Computed values

Ni2Ge/α-Ga2O3(11-20) metal-semiconductor junction by r²SCAN with HSE06 band edges (remark: this method failed its lab check) -> electron injection barrier 1.68 eV, hole injection barrier 2.95 eV
LaCuF6 in R-3m by SevenNet-0 (machine-learned potential) -> average volume per atom 12.3 Å³ per atom
monoclinic SrCoPuO5 in C2/c, monoclinic by r²SCAN+U -> E_hull 111 meV atom⁻¹, ρ 6.43 g/cc, SOC-corrected formation energy -2.646 eV per atom
tetragonal EuFeOSe in P4/nmm, tetragonal by DFT (r2SCAN) -> electric field gradient V_zz at Fe 0.68 ×10²¹ V/m², (V_xx − V_yy)/V_zz at the Fe site 0.00, electric field gradient V_zz at O 0.59 ×10²¹ V/m², (V_xx − V_yy)/V_zz at the O site 0.00, size of the O NMR quadrupolar coupling C_Q 0.364 MHz, highest NQR transition frequency for O 0.109 MHz
Al4TiGeO10 in Amm2 by hybrid DFT (HSE06) -> ρ 4.048 g/cc, mean nearest-neighbor separation 1.835 Å, lattice parameter a 9.547 Å, unit-cell parameter b 3.576 Å, unit cell dimension c 9.333 Å, ⟨d⟩ from the Ge site to its 6 NNs 1.906 Å
orthorhombic V12CrSi3(010) surface in Pmmm, orthorhombic, V4Si2 termination above 2 V by DFT (r2SCAN) -> work function Φ 4.31 eV
Sc3MnPd12 in P4/mmm by r²SCAN + spin-orbit coupling -> spin magnetisation 0.22 T
NbO in Pm-3m by hybrid DFT (HSE06) -> calculated VBM–CBM gap 0.00 eV; vs expt.: band gap 0 eV (NaCl type, a metal, no gap)
Fm-3m Mg2Si(111)/Fm-3m Mg2Ge(111) stack by r²SCAN+rVV10 -> work of separation W_sep 1.52 J m-2, closest atomic contact across the interface 2.73 Å, dipole potential step across the interface -0.0463 eV
hexagonal Ti3Co3GeSi2 in P-6, hexagonal, -1.5% uniaxial strain along [0001] by SevenNet-0 (machine-learned potential) -> ΔE vs. the undeformed cell 0.946 meV atom⁻¹, σ (uniaxial, tension positive) -1.459 GPa
SrCa4Sn15 in P4/mmm by DFT (r2SCAN) -> interband ε_2 at 3 eV 6.1, interband ε_2 at 5 eV 5.0
wurtzite ZnO in P63mc, Al on Zn's site next to Li on Zn's site by DFT (r2SCAN) -> ΔE relative to the closest pair (lowest found, q = 0, d = 4.56 Å) 0.17 eV